Calculated properties

Q: What does DFT (r2SCAN) give for MoPt2-type VNi2?
A: The root-mean-square displacement of V along one axis at 298 K is 0.068 angstrom and the root-mean-square displacement of Ni along one axis at 298 K is 0.067 angstrom.

Task: estimate the DFT (r2SCAN) result for Y3Pd2Zn7 (No. 166).
Answer: calculated bandgap energy 0.00 eV

Q: What does HSE06 + SOC give for holes in AgBiSnS3 (P21/m)?
A: The thermopower S with 1e+18 carriers/cm³ at 900 K is 657 uV/K, the thermopower S with 1e+19 carriers/cm³ at 900 K is 479 uV/K, the thermopower S with 1e+20 carriers/cm³ at 900 K is 286 uV/K and the thermopower S with 1e+21 carriers/cm³ at 900 K is 117 uV/K.

Task: estimate the r2SCAN+U result for CrSn(PO4)2 (No. 11) (at 600 kelvin).
Answer: phonon thermal conductivity along the a axis 2.3 W/mK, lattice thermal conductivity along [010] 2.4 W/mK and c-axis lattice thermal conductivity 2.3 W/mK

Task: estimate the DFT (r2SCAN) result for LaAlGe2O7 (No. 14).
Answer: electron effective mass along [010] 0.40 m_e, electron m* at 2° relative to the c axis 0.43 m_e and effective mass of conduction electrons along a direction inclined 2° to the reciprocal lattice vector a* 0.49 m_e

Task: estimate the DFT (r2SCAN) result for S substituting for P (site 2 of 2) in La4P3F (Cmmm) (1 in 12) (remark: doubtful: the cell may not be fully relaxed).
Answer: energy of substitution -1.24 eV

Task: estimate the r2SCAN+rVV10 with HSE06 band edges result for a N atom occupying a Te lattice site in ZrOTe (No. 129) (Δμ at the growth limit of lowest defect ΔH_f).
Answer: defect formation energy E^f for a mid-gap Fermi level 2.59 eV

Q: What does DFT (PBEsol) give for AlB3N4 (No. 115) (+3.6% biaxial strain parallel to (001))?
A: The E_strained − E_unstrained is 34.80 meV/atom and the half-trace of the in-plane stress tensor (compression negative) is 21.31 GPa.

Task: estimate the DFT (PBEsol) result for V2TiZr2N5 (No. 160) (uniaxial strain ∥ [0001]: -0.75%).
Answer: mean atomic volume 9.9 Å3/atom

Q: What does DFT (PBEsol) give for Sn9Si2C (P3m1) (-1.6% uniaxial strain along [1-100])?
A: The density of states within about 0.4 eV of the Fermi energy is 0.235 states/eV per atom, the E_strained − E_unstrained is 1.145 meV/atom and the uniaxial stress (tension positive) is -0.887 GPa.

Q: What does Boltzmann equation in the hybrid HSE06, with Mg's mass set to 58.7 give for MgNi4O8 (No. 166) (temperature: 300, mass of: Mg, mass: 58.7) (remark: without scattering by spins, k-mesh untested)?
A: The average lattice thermal conductivity at 300 K from the Boltzmann transport equation (HSE06, mass of one element changed) is 23.05 W/mK, the largest eigenvalue of the κ_l tensor at 300 K (Peierls–Boltzmann equation, HSE06, mass of one species rescaled) is 30.55 W/mK, the lattice thermal conductivity along the least conductive direction at 300 K (BTE, HSE06, atomic mass of one element changed) is 8.04 W/mK, the κ_ph along the most conductive direction divided by κ_ph along the least conductive at 300 K (Peierls–Boltzmann equation, HSE06, one element's mass artificially changed) is 3.80, the average isotopically pure lattice thermal conductivity at 300 K (BTE, HSE06, atomic mass of one element changed) is 24.04 W/mK and the lattice thermal conductivity along the a axis at 300 K from the Boltzmann transport equation using HSE06, with the mass of one element altered is 30.55 W/mK.

Q: What does hybrid DFT (HSE06) give for RaMnO3 (No. 194)?
A: The calculated bandgap energy is 3.95 eV.